First-principles data

Rb2Mn3Te4 (rubidium manganese telluride) in Ibam, transition: Néel; r2SCAN+rVV10 fit to orders, Monte Carlo; antiferromagnetic ordering temperature T_N by total-energy mapping: 240 K
KFeF3 (potassium iron fluoride) in Cmmm; r2SCAN+U fit to orders, Monte Carlo; antiferromagnetic ordering temperature T_N by total-energy mapping: 116 K; vs experiment: KFeF3 (Pm-3m): Néel temperature = 113 K (Mössbauer)
KMnBr3 in I4/mcm, transition: Néel; r2SCAN+U+rVV10 fit to orders, Monte Carlo; antiferromagnetic ordering temperature T_N by total-energy mapping: 72 K
FeAsO4 in I41md, transition: Néel; r2SCAN+rVV10 fit to orders, Monte Carlo; antiferromagnetic ordering temperature T_N by total-energy mapping: 223 K
KMo2F7 in Fm-3m, transition: Néel; r2SCAN+U fit to orders, Monte Carlo; antiferromagnetic ordering temperature T_N by total-energy mapping: 265 K
cubic CsFeO2; r2SCAN+U fit to orders, Monte Carlo; antiferromagnetic ordering temperature T_N by total-energy mapping: 944 K